Ga2SiSe (I-42d), Mg on Ga's site | DD-RSH-CAM | transition level ε(0/-) measured from the VBM: 0.61 eV | transition level ε(0/-) measured down from the CBM: 1.22 eV
C12H12CdCl2N2O2 (P-1, #2) | r2SCAN+rVV10 | bulk modulus B0: 23 GPa
Bi7CaO24Ti6 (P1, #1) | DFT-r2SCAN | NV (300 K): 1.3e+20 cm^-3 | energy offset ΔE to the next same-spin valence band: 0.42 eV | energy separation between the spin-up and spin-down valence-band maxima: 0.44 eV
BaF10S2 (C2/c, #15) | r2SCAN+rVV10 | average phonon frequency of the Ba atoms: 91 1/cm | average phonon frequency of the S atoms: 460 1/cm | average phonon frequency of the F atoms: 301 1/cm
beta-Ga2O3 (C2/m), F on O's site next to Hf on Ga's site | PBE0 (remark: F_O–Hf_Ga(0) has rearranged away from the named sites; at or just beyond a band edge in HSE06) | transition level ε(2+/0) measured from the VBM: 4.61 eV | transition level ε(2+/0) measured down from the CBM: 0.29 eV
Nb2O6Ti (P42/mnm, #136) | r2SCAN+U+rVV10 | ρ: 5.28 g/cm3 | DOS(EF): 0.261 per eV per atom
O6TeW (R-3, #148) | DFT-r2SCAN | αe: 1.69 | stabilisation energy of the electron polaron: 137 meV | electron polaron mass: 0.86 mₑ | Fröhlich polaron coupling constant for holes: 4.17 | binding energy E_pol of a hole polaron: 351 meV | polaron-renormalized hole effective mass: 11 mₑ
lead tetrafluoride (PbF4) (Fdd2, #43), in the ZrF4 lattice | HSE06+BSE | Eb (lowest direct exciton): 1.544 eV | lowest bright exciton energy: 2.163 eV
Ba2MoO6U (Fm-3m, #225) | DFT-HSE06 | highest Mo on-site moment magnitude within atom-centered spheres: 1.63 μB | highest U on-site moment magnitude within atom-centered spheres: 0.90 μB
AtHLi (C2/m, #12) | r2SCAN shifted to the HSE06 gap with spin–orbit coupling | photon energy hν at the 1 per micron onset of direct absorption: 4.10 eV | theoretical absorption onset relative to the band gap: 0.04 eV | photon energy hν at the 10 per micron onset of direct absorption: 4.39 eV | 589 nm absorption coefficient due to k-conserving transitions: 0.00 per μm | photovoltaic efficiency limit of a 0.5 μm film from direct optical transitions: 0.0 %
SnB12Cl12 (R3) | DFT-HSE06 | theoretical Eg^dir: 4.10 eV | theoretical fundamental gap including spin–orbit effects: 3.77 eV
Ti3In (I4/mmm), +2% uniaxial strain along [001] | DFT-r2SCAN | mean transverse normal strain: -0.565 %
B2RuY (Pnma, #62) | DFT-r2SCAN | net magnetization: 0.0 μB per atom
cubic Li(110)/tetragonal Mo2N(101) | r2SCAN+rVV10 | work of separation per unit area: 2.67 J m⁻² | closest atomic contact across the interface: 1.90 Å | contact potential Vc: -0.688 eV
O9RhSr3Ti2 (P4/mmm, #123) | DFT-r2SCAN | imaginary dielectric function ε2 (interband only) at 3 eV: 4.2 | imaginary dielectric function ε2 (interband only) at 5 eV: 7.0
As5Cs3O9 (P31m, #157) | DFT-r2SCAN | bulk modulus B0: 17 GPa